Q: What does DFT-HSE06 give for an In-on-Mg antisite defect in Mg2InSbN4 (space group No. 31)?
A: The E(+/0) - E_VBM is 2.21 eV and the E_CBM - E(+/0) is 0.03 eV.

Task: estimate the PBE0 result for a Zr vacancy neighboring H at an interstitial site in monoclinic zirconium(IV) oxide (space group No. 14) (remark: the host may rearrange around v_Zr–H_i(+1); the host may rearrange around v_Zr–H_i(0)).
Answer: E(+/0) - E_VBM 1.86 eV

Task: estimate the DFT-HSE06 result for a native Se interstitial in TmAgSe2 (space group No. 19) (remark: 4f levels left out).
Answer: E(0/2−) - E_VBM 1.33 eV and E_CBM - E(0/2−) 0.72 eV

Task: estimate the r2SCAN with HSE06 band edges result for O-site F in Lu2WO6 (space group No. 19) (4a site at (0.09, 0.84, 0.03)) (remark: further charges may be stable).
Answer: E(+/0) - E_VBM 4.03 eV

Task: estimate the r2SCAN with HSE06 band edges result for C-site Al in 24R-carborundum (space group No. 160) (3a site at (0, 0, 0.24)) (remark: further charges may be stable).
Answer: E(3+/2+) - E_VBM 0.82 eV, E_CBM - E(3+/2+) 1.79 eV, E(2+/+) - E_VBM 0.92 eV, E_CBM - E(2+/+) 1.69 eV, E(+/0) - E_VBM 1.39 eV and E_CBM - E(+/0) 1.22 eV

Task: estimate the DD-RSH-CAM result for a native S interstitial in rock-salt magnesium monosulfide (space group No. 225).
Answer: E(2+/+) - E_VBM 0.79 eV, E_CBM - E(2+/+) 3.67 eV, E(+/0) - E_VBM 1.10 eV and E_CBM - E(+/0) 3.35 eV

Task: estimate the DD-RSH-CAM result for a Te vacancy in CaTiTeO6 (space group No. 149).
Answer: E(4+/3+) - E_VBM 0.68 eV, E_CBM - E(4+/3+) 5.33 eV, E(−/2−) - E_VBM 4.14 eV, E_CBM - E(−/2−) 1.87 eV, E(2−/4−) - E_VBM 4.90 eV and E_CBM - E(2−/4−) 1.10 eV

Q: What does DFT-HSE06 give for In-site Sn in indium antimonate (space group No. 14)?
A: The E(+/0) - E_VBM is 2.71 eV and the E_CBM - E(+/0) is 0.02 eV.

Q: What does DFT-HSE06 give for H at an interstitial site in MgTe2O5 (space group No. 60)?
A: The E(+/−) - E_VBM is 2.19 eV and the E_CBM - E(+/−) is 1.18 eV.

Q: What does r2SCAN with HSE06 band edges give for F on S's site in Ag4CdSi2S7 (space group Cc) (site 4a at 0.39 0.2 0.62)?
A: The E(+/−) - E_VBM is 1.77 eV and the E_CBM - E(+/−) is 0.61 eV.

Q: What does DD-RSH-CAM give for Si on Ga's site in CuGaSeS (space group I212121)?
A: The E(+/0) - E_VBM is 2.28 eV and the E_CBM - E(+/0) is 0.02 eV.

Q: What does r2SCAN+rVV10 with HSE06 band edges give for a native Se interstitial in MgZnSe2 (space group No. 33)?
A: The E(2+/+) - E_VBM is 0.11 eV, the E_CBM - E(2+/+) is 3.02 eV, the E(+/0) - E_VBM is 0.59 eV, the E_CBM - E(+/0) is 2.53 eV, the E(0/2−) - E_VBM is 2.67 eV and the E_CBM - E(0/2−) is 0.46 eV.

Q: What does DFT-r2SCAN give for substitutional Sn neighboring a native C interstitial in carbon (space group No. 227) (remark: Sn_C–C_i(-1) may not be converged; Sn_C–C_i(-2) may not be converged)?
A: The E(−/2−) - E_VBM is 4.56 eV.

Q: What does r2SCAN with HSE06 band edges give for Nb on Hf's site in Hf3GeO8 (space group P-43m)?
A: The E(+/0) - E_VBM is 3.27 eV, the E_CBM - E(+/0) is 2.84 eV, the E(0/−) - E_VBM is 4.91 eV and the E_CBM - E(0/−) is 1.19 eV.

Q: What does r2SCAN with HSE06 band edges give for a F vacancy in barium aluminum borate difluoride (space group No. 190) (remark: further charges may be stable)?
A: The E(+/0) - E_VBM is 6.02 eV, the E_CBM - E(+/0) is 2.28 eV, the E(0/−) - E_VBM is 6.44 eV and the E_CBM - E(0/−) is 1.86 eV.

Task: estimate the DFT-HSE06 result for Hf-site Al neighboring Hf-site La in hafnium zirconate (space group No. 7) (atomically ordered alloy) (remark: the host may rearrange around Al_Hf–La_Hf(0)).
Answer: E(0/2−) - E_VBM 1.59 eV and E_CBM - E(0/2−) 3.99 eV

Q: What does r2SCAN with HSE06 band edges give for Se vacancy in Zn2SeS (space group P-4m2) (remark: further charges may be stable)?
A: The E(2+/0) - E_VBM is 1.37 eV, the E_CBM - E(2+/0) is 1.39 eV, the E(0/2−) - E_VBM is 2.35 eV and the E_CBM - E(0/2−) is 0.41 eV.

Q: What does DFT-r2SCAN give for Yb on La's site in amorphous La2O3 (mean over sites) (remark: the same calculation in HSE06 failed its lab check; a learned potential made the glass)?
A: The E(+/0) - E_VBM is 0.12 eV and the E(0/−) - E_VBM is 2.75 eV.

Q: What does DFT-HSE06 give for P-site Ge in SrIn2P2 (space group No. 194)?
A: The E(0/−) - E_VBM is 0.01 eV and the E_CBM - E(0/−) is 1.01 eV.

Task: estimate the DD-RSH-CAM result for Mo-site Nb in MoTeO6 (space group No. 148) (remark: further charges may be stable).
Answer: E(3+/−) - E_VBM 1.62 eV and E_CBM - E(3+/−) 1.85 eV

Q: What does r2SCAN with HSE06 band edges give for Br on S's site in RuPS (space group P21/c)?
A: The E(+/0) - E_VBM is 0.84 eV, the E_CBM - E(+/0) is 0.40 eV, the E(0/−) - E_VBM is 1.11 eV and the E_CBM - E(0/−) is 0.13 eV.

Q: What does DFT-r2SCAN give for O-site F neighboring Hf-site Nb in monoclinic hafnium(IV) oxide (space group No. 14) (remark: some electrons of F_O–Nb_Hf(-3) may be the host's own)?
A: The E(0/3−) - E_VBM is 4.72 eV.

Task: estimate the DFT-HSE06 result for In-site Mg in ScInTe3 (space group No. 36).
Answer: E(0/−) - E_VBM 0.03 eV and E_CBM - E(0/−) 1.13 eV

Task: estimate the DFT-HSE06 result for C on Al's site next to Ga on Al's site in alpha-Al2O3 (space group R-3c) (remark: C_Al–Ga_Al(-1) has rearranged away from the named sites; C_Al–Ga_Al(-4) has rearranged away from the named sites; the host may rearrange around C_Al–Ga_Al(-4); C_Al–Ga_Al(-4) may not be converged).
Answer: E(−/4−) - E_VBM 6.02 eV and E_CBM - E(−/4−) 2.08 eV